Calculated properties

Formula  Symmetry  Method  Formation energy [eV/atom]
CuAu5  Cmmm  PET-OMat-S (machine-learned potential)  0.0